Calculated properties

* AlN, La-for-Al substitution, in the growth that favours it most: r2SCAN with HSE06 band edges (remark: further charges may be stable) formation energy for EF in the middle of the band gap 3.13 eV
* monoclinic Sr2InTaO6 [C2/m], N-for-O substitution, site 8j at 0.04 0.26 0.3: r2SCAN with HSE06 band edges (remark: further charges may be stable) unpaired-spin count for q = +3 0.00, unpaired-spin count for q = +2 1, unpaired-spin count for q = 0 1, unpaired-spin count for q = -1 0.00
* monoclinic ditellurium pentoxide (001)/wolframite nickel tungstate (120): r2SCAN+rVV10 with HSE06 band edges valence band lineup (Te2O5 measured from NiWO4) -0.53 eV, conduction band lineup (Te2O5 measured from NiWO4) -1.08 eV
* cubic Zr2MoCu [Fm-3m]: r2SCAN interband part of Im ε(ω) at a photon energy of 0.5 eV 60, interband part of Im ε(ω) at a photon energy of 0.75 eV 72, interband part of Im ε(ω) at a photon energy of 1 eV 44, interband part of Im ε(ω) at a photon energy of 1.25 eV 44, interband part of Im ε(ω) at a photon energy of 1.5 eV 41, interband part of Im ε(ω) at a photon energy of 2 eV 24
* hexagonal RbCsIn2Se4 [P-6m2]: PBEsol mh* (harmonic average over directions) 0.633 m_e, shear modulus (VRH average) 18.14 GPa, Hill Young's modulus EH 47.01 GPa, elastic constant C11 61.32 GPa, elastic constant C12 30.37 GPa
* Rb2Tl3I5 [C2/m]: r2SCAN+rVV10 Rb 4p orbital occupancy per atom 6.0, Rb 4p-band center vs. VBM (occupied states) -10.29 eV, Tl 6s orbital occupancy per atom 2.0, Tl 6s-band center vs. VBM (occupied states) -4.10 eV, Tl 6p orbital occupancy per atom 0.9, I 5p orbital occupancy per atom 5.4
* monoclinic La6Ir3Ge [P21/m]: r2SCAN Drude plasma frequency 1.66 eV, rms band velocity at the Fermi level 2.21 ×10⁵ m/s, bulk resistivity × electron mean free path 42.6 ×10⁻¹⁶ Ω m², lowest free-carrier plasma energy 1.37 eV, maximum plasma energy ħω_p 1.80 eV, ρλ along the most favorable axis 36.7 ×10⁻¹⁶ Ω m²
* HfZr3O8 [I-42m], (112) surface, ending in 2 O over 2 O and HfZr3, from the bulk band edges: r2SCAN surface ionization potential (IP) 7.53 eV
* (1 0 2) orthorhombic Ti4ZnGa3 surface [Fmmm], Ti4ZnGa3 termination above Ti4ZnGa3: r2SCAN surface energy γ 1.73 J m-2
* orthorhombic CsBeCrSe3 [Cmcm], at 600 K: r2SCAN+rVV10 frequency at 50% cumulative lattice thermal conductivity for 100 nm grains 74 cm^-1, frequency at 90% cumulative lattice thermal conductivity for 100 nm grains 161 cm^-1
* Sr2ScGaO5 [Ima2], Ga on Sc's site, in the growth that favours it most: r2SCAN with HSE06 band edges E_form at the VBM (q = +2) -0.03 eV, E_form at the VBM (q = +1) -0.59 eV, E_form at the VBM (q = 0) 0.02 eV
* rhombohedral AgTaO3 [R-3c], electron transport: HSE06 + SOC thermopower S with 1e+18 carriers/cm³ at 600 K -687 uV/K, thermopower S with 1e+19 carriers/cm³ at 600 K -489 uV/K, thermopower S with 1e+20 carriers/cm³ at 600 K -294 uV/K, thermopower S with 1e+21 carriers/cm³ at 600 K -116 uV/K
* tetragonal La2CoPtC [P4/mmm]: r2SCAN product of resistivity and electron mean free path along the least favourable axis 21.5 ×10⁻¹⁶ Ω m²
* layered perovskite Li2SrTa2O7 [I4/mmm], electron transport: HSE06 + SOC thermopower S with 1e+18 carriers/cm³ at 600 K -561 uV/K, thermopower S with 1e+19 carriers/cm³ at 600 K -363 uV/K, thermopower S with 1e+20 carriers/cm³ at 600 K -176 uV/K, thermopower S with 1e+21 carriers/cm³ at 600 K -41 uV/K
* Pt12CuZn3 [P4/mmm]: r2SCAN Drude plasma frequency 5.43 eV, rms band velocity at the Fermi level 4.45 ×10⁵ m/s, bulk resistivity × electron mean free path 8.34 ×10⁻¹⁶ Ω m², lowest free-carrier plasma energy 5.22 eV, maximum plasma energy ħω_p 5.53 eV, ρλ along the most favorable axis 7.95 ×10⁻¹⁶ Ω m²
* orthorhombic Th2Cd3Sn3 [Pmmm]: r2SCAN D(EF) 0.56 per eV per atom
* orthorhombic CaB3O5(OH) [Pna21]: r2SCAN principal component of the electric field gradient at the calcium site 3.88 ×10²¹ V/m², EFG asymmetry parameter η at the Ca site 0.37, absolute value of the nuclear quadrupole coupling constant of calcium 3.83 MHz, maximum calcium nuclear quadrupole resonance (NQR) frequency 0.809 MHz, principal component of the electric field gradient at the hydrogen site 3.79 ×10²¹ V/m², EFG asymmetry parameter η at the H site 0.07
* monoclinic AgSnO(AsO4) [C2/c], vacant Sn site, in equilibrium with the phases into which the crystal would decompose: r2SCAN with HSE06 band edges formation energy for EF in the middle of the band gap 3.85 eV
* rhombohedral KBa2Os3O12 [R-3m]: r2SCAN principal component of the electric field gradient at the potassium site 0.36 ×10²¹ V/m², EFG asymmetry parameter η at the K site 0.00, absolute value of the nuclear quadrupole coupling constant of potassium 0.522 MHz, maximum potassium nuclear quadrupole resonance (NQR) frequency 0.261 MHz, principal component of the electric field gradient at the barium site -5.67 ×10²¹ V/m², EFG asymmetry parameter η at the Ba site 0.00
* tetragonal SrS2 [I4/mcm], N-for-S substitution: r2SCAN with HSE06 band edges transition level ε(+/0) measured from the VBM 0.44 eV, transition level ε(+/0) measured down from the CBM 1.91 eV, transition level ε(0/-) measured from the VBM 1.05 eV, transition level ε(0/-) measured down from the CBM 1.30 eV
* CsZnInBr2Cl4 [C2]: PBEsol wavenumber of the lowest-lying optical phonon at the Brillouin zone centre (negative if imaginary) 35.23 cm^-1, ε∞ (isotropic average) 3.047, orientationally averaged refractive index in the long-wavelength limit 1.746
* α-quartz SiO2, defect pair of a Na interstitial defect and a Ga-for-Si substitution: r2SCAN transition level ε(+/0) measured from the VBM -0.08 eV
* tetragonal Ga2AlSb3 [I-4m2], electron trapped by its own lattice distortion: r2SCAN+rVV10 (remark: no self-trapped carrier was found) energy gain of the trapped state over the delocalized state 0.00 eV
* rhombohedral La7NBr12 [R-3]: r2SCAN+rVV10 μ_0M_s 0.036 T, spin polarization of the density of states at the Fermi level -73 %
* monoclinic WAlO4 [C2/m], -1.2% biaxial strain in the (001) plane: r2SCAN0 calculated minimum vertical band gap 3.381 eV
* orthorhombic TlSnPS4 [Pna21]: r2SCAN+rVV10 distance to the convex hull 2 meV atom⁻¹, atomization energy per atom 3.57 eV/atom, mass density 4.64 g/cm3, ΔHf (incl. SOC) -0.449 eV/atom; vs lab value: TlSnPS4 (orthorhombic): density = 4.61 g/cm³ (X-ray density)
* cubic BiCu3Ni4O12 [Im-3]: r2SCAN+U volume 9.5 A^3/atom
* orthorhombic Ba2SrCu [Cmcm]: r2SCAN+rVV10 bulk interlayer spacing 7.17 Å, min. interlayer contact length 4.35 Å
* orthorhombic SbSCl [Pnma]: r2SCAN+rVV10 effective mass of holes in the c direction 0.55 m_e, mh* (∥ b) 0.94 m_e, hole effective mass along a 1.3 m_e
* La6As3SeS2 [C2/m]: r2SCAN+rVV10 unscreened Drude plasma energy 4.01 eV, minimum unscreened plasma energy over polarizations 3.88 eV, energy of the lowest plasmon mode 1.49 eV, width of the transparent window on the high-energy side of the plasmon 0.46 eV, solar energy absorption of an opaque layer 57 %, T_vis of a 10 nm film 66 %
* monoclinic KRbCd2Sb2Cl12 [C2]: r2SCAN heat of formation -1.40 eV/atom
* orthorhombic DyNi(SO4)(OH)3 [Pnma]: r2SCAN+U shifted to the HSE06 gap a-axis refractive index at 589 nm 1.72, RI at 589 nm (along b) 1.70, nc(589 nm) 1.71